Calculations on KUO2S (P4mm) with r²SCAN yield an energy above hull (E_hull) of 38 meV/atom, a cohesive energy E_c of 5.67 eV per atom, a calculated density of 5.78 g/cc and a DFT+SOC formation energy of -2.709 eV per atom.

Calculations on monoclinic SmMo2O7F (P2/c) with r²SCAN (remark: 4f levels left out) yield an energy above hull (E_hull) of 13 meV/atom and a calculated density of 4.66 g/cc.

With r²SCAN+U, we obtain for triclinic Mn3Fe3Te2O16 (P1) an energy above hull (E_hull) of 106 meV/atom, a calculated density of 5.07 g/cc and a DFT+SOC formation energy of -1.507 eV per atom.

Calculations on triclinic K2NaV5O14·5H2O (P-1) with r²SCAN yield an energy above hull (E_hull) of 8 meV/atom, a cohesive energy E_c of 4.72 eV per atom and a calculated density of 2.64 g/cc.

Calculations on monoclinic C15H11F3N2O2Pd (Cc) with r²SCAN+rVV10 yield an energy above hull (E_hull) of 303 meV/atom, a cohesive energy E_c of 5.12 eV per atom and a calculated density of 1.95 g/cc.

With r²SCAN, we obtain for trigonal Rb3CmV2O8 (P-3m1) an energy above hull (E_hull) of 0.0 meV/atom, a cohesive energy E_c of 5.45 eV per atom, a calculated density of 4.83 g/cc, a total magnetic moment of 0.00 μB per formula unit and a DFT+SOC formation energy of -2.724 eV per atom.

With r²SCAN+rVV10, we obtain for rhombohedral Ca2CdUS6 (R3) an energy above hull (E_hull) of 119 meV/atom, a cohesive energy E_c of 4.61 eV per atom, a calculated density of 4.25 g/cc and a DFT+SOC formation energy of -1.608 eV per atom.

Calculations on tetragonal La2ReO5 (I4/m) with r²SCAN yield an energy above hull (E_hull) of 0.0 meV/atom, a cohesive energy E_c of 6.77 eV per atom, a calculated density of 7.49 g/cc and a DFT+SOC formation energy of -3.059 eV per atom.

Calculations on monoclinic Ba2B6O9(OH)4 (P2_1) with r²SCAN yield an energy above hull (E_hull) of 0.0 meV/atom, a cohesive energy E_c of 5.94 eV per atom and a calculated density of 3.69 g/cc.

Calculations on Al(NO3)3·6H2O (C2/c) with r²SCAN+rVV10 yield an energy above hull (E_hull) of 0.0 meV/atom, a cohesive energy E_c of 3.89 eV per atom and a calculated density of 1.92 g/cc.

Calculations on CaAu2F12 (P-4m2) with r²SCAN+rVV10 yield an energy above hull (E_hull) of 34 meV/atom, a cohesive energy E_c of 3.03 eV per atom, a calculated density of 4.70 g/cc and a DFT+SOC formation energy of -1.694 eV per atom.

With r²SCAN+rVV10, we obtain for rhombohedral Rb3Y3TiSe8 (R-3m) an energy above hull (E_hull) of 45 meV/atom, a cohesive energy E_c of 4.65 eV per atom and a calculated density of 4.34 g/cc.